| Compound | Symmetry | Functional | Result | experiment |
|---|---|---|---|---|
| Sc8MgAg2 | C2/m | r2SCAN | energy above the ground-state hull 65 meV/atom; E_coh per atom 3.66 eV/atom; DOS(E_F) 1.10 per eV per atom; band-structure Sommerfeld coefficient γ_band 28.5 mJ/(mol K²); volumetric mass density 3.95 g cm⁻³ | - |
| monoclinic Y6Si2C | P2_1/c | r2SCAN | energy above the ground-state hull 16 meV/atom; E_coh per atom 5.22 eV/atom; DOS(E_F) 0.61 per eV per atom; band-structure Sommerfeld coefficient γ_band 13.05 mJ/(mol K²); volumetric mass density 4.42 g cm⁻³ | - |
| orthorhombic Ca6Au5P | Cmmm | r2SCAN | energy above the ground-state hull 53 meV/atom; E_coh per atom 3.64 eV/atom; DOS(E_F) 0.44 per eV per atom; band-structure Sommerfeld coefficient γ_band 12.6 mJ/(mol K²); volumetric mass density 7.50 g cm⁻³; heat of formation with spin-orbit effects included -0.890 eV/atom | - |
| hexagonal HfFe6Si6 | P6/mmm | r2SCAN | energy above the ground-state hull 7 meV/atom; E_coh per atom 5.17 eV/atom; DOS(E_F) 0.35 per eV per atom; band-structure Sommerfeld coefficient γ_band 10.7 mJ/(mol K²); volumetric mass density 6.97 g cm⁻³; heat of formation with spin-orbit effects included -0.368 eV/atom | - |
| orthorhombic EuNiSi2 | Cmcm | r2SCAN | energy above the ground-state hull 0.0 meV/atom; E_coh per atom 4.74 eV/atom; DOS(E_F) 0.58 per eV per atom; band-structure Sommerfeld coefficient γ_band 5.44 mJ/(mol K²); volumetric mass density 6.47 g cm⁻³ | - |
| Ag8MnSe6 | Pmn21 | r2SCAN | energy above the ground-state hull 32 meV/atom; E_coh per atom 2.97 eV/atom; DOS(E_F) 0.14 per eV per atom; band-structure Sommerfeld coefficient γ_band 5.1 mJ/(mol K²); volumetric mass density 6.93 g cm⁻³ | - |
| monoclinic NaTlSn2Se4 | P2/m | r2SCAN+rVV10 | energy above the ground-state hull 35 meV/atom; E_coh per atom 3.27 eV/atom; DOS(E_F) 0.40 per eV per atom; band-structure Sommerfeld coefficient γ_band 7.52 mJ/(mol K²); volumetric mass density 6.23 g cm⁻³; heat of formation with spin-orbit effects included -0.602 eV/atom | - |
| rhombohedral Y2PS | R-3m | r2SCAN | energy above the ground-state hull 0.0 meV/atom; E_coh per atom 5.79 eV/atom; DOS(E_F) 0.31 per eV per atom; band-structure Sommerfeld coefficient γ_band 2.96 mJ/(mol K²); volumetric mass density 4.53 g cm⁻³ | - |
| Cs2U2ZrSe6 | C2/m | r2SCAN+rVV10 | energy above the ground-state hull 18 meV/atom; E_coh per atom 4.88 eV/atom; DOS(E_F) 0.10 per eV per atom; band-structure Sommerfeld coefficient γ_band 2.6 mJ/(mol K²); volumetric mass density 5.79 g cm⁻³; heat of formation with spin-orbit effects included -1.613 eV/atom | - |
| orthorhombic La2Co2Al | Cmmm | r2SCAN | energy above the ground-state hull 119 meV/atom; E_coh per atom 4.31 eV/atom; DOS(E_F) 0.51 per eV per atom; band-structure Sommerfeld coefficient γ_band 6.00 mJ/(mol K²); volumetric mass density 6.24 g cm⁻³ | - |
| La6P2NS3 | C2/m | r2SCAN+rVV10 | energy above the ground-state hull 48 meV/atom; E_coh per atom 5.98 eV/atom; DOS(E_F) 0.36 per eV per atom; band-structure Sommerfeld coefficient γ_band 10.2 mJ/(mol K²); volumetric mass density 5.58 g cm⁻³ | - |
| hexagonal NiSn | P6_3/mmc | r2SCAN | energy above the ground-state hull 0.0 meV/atom; E_coh per atom 4.17 eV/atom; DOS(E_F) 0.48 per eV per atom; band-structure Sommerfeld coefficient γ_band 2.26 mJ/(mol K²); volumetric mass density 8.67 g cm⁻³; heat of formation with spin-orbit effects included -0.207 eV/atom | NiSn (phase not stated): formation enthalpy -62.7 kJ/mol (298 K) |